First-principles data

Calculations on Cd3SnSe5 in C222 with DD-RSH-CAM with spin-orbit coupling yield a calculated smallest vertical gap relative to the band gap Eg, both from DD-RSH-CAM of 0.00 eV.
With DD-RSH-CAM with spin-orbit coupling, we obtain for tetragonal LiCd2AlS4 in I-42m a calculated smallest vertical gap relative to the band gap Eg, both from DD-RSH-CAM of 0.00 eV.